Crystal & Space group & Functional & Result \\
\hline
Au$_{3}$Ga$_{2}$Sr & P6/mmm, no. 191 & r2SCAN & volume of the conventional unit cell (Z = 1) 123.8 Å³ \\
AsBiGe$_{2}$Te$_{5}$ & P3m1, no. 156 & optB88-vdW & volume of the conventional unit cell 278.4 Å³; number of atoms in the cell 9; volume per atom 30.93 Å³ \\
Ni$_{3}$Pd$_{2}$Rh & P4/mmm, no. 123 & r2SCAN & volume of the conventional unit cell 76.71 Å³; number of formula units Z 1 \\
PtTa$_{7}$ & I4/mmm, no. 139 & MACE-MPA-0 (machine-learned potential) & volume of the conventional unit cell 284.7 Å³; number of atoms in the cell 16; volume per atom 17.79 Å³ \\
B$_{2}$GaIn$_{2}$N$_{5}$ & Cm, no. 8 & r2SCAN & volume of the conventional unit cell 204.4 Å³; number of formula units Z 2 \\
La3In2Ga2 & C2/m & r2SCAN & volume of the conventional unit cell 404.4 Å³; number of atoms in the cell 14 \\
In$_{3}$MgSr$_{4}$ & R$\bar{3}$m, no. 166 & r2SCAN & volume of the conventional unit cell (hexagonal axes, 24 atoms) 816.2 Å³ \\
NbSTe & F$\bar{4}$3m, no. 216 & MACE-MPA-0 (machine-learned potential) & volume of the conventional unit cell 1257 Å³; number of formula units Z 16; volume per atom 26.19 Å³ \\
InKS$_{2}$ & C2/c, no. 15 & MS2 & volume of the conventional unit cell (64 atoms) 1814 Å³ \\
LaPtSn & P$\bar{6}$m2, no. 187 & r2SCAN & volume of the conventional unit cell (6 atoms) 149.9 Å³; volume per atom 24.98 Å³ \\
BiBr$_{6}$CdRb & P312, no. 149 & r2SCAN & volume of the conventional unit cell (Z = 1) 349.0 Å³; volume per atom 38.78 Å³ \\
potassium tetraborate & P$\bar{1}$, no. 2 & LDA & volume of the conventional unit cell (Z = 4) 588.1 Å³ \\
C$_{6}$Hf$_{2}$Nb$_{7}$ & P1, no. 1 & PBEsol & volume of the conventional unit cell 195.5 Å³; number of formula units Z 1; volume per atom 13.03 Å³ \\
AlB2-type zirconium diboride & - & rev-vdW-DF2 & volume of the conventional unit cell 30.71 Å³; number of atoms in the cell 3 \\
Ca$_{2}$F$_{12}$Li$_{2}$LuNd & P3, no. 143 & r²SCAN0 & volume of the conventional unit cell 205.4 Å³; number of atoms in the cell 18 \\
CsCu3O2 & P-3m1 & r2SCAN & volume of the conventional unit cell (Z = 1) 126.2 Å³; volume per atom 21.04 Å³ \\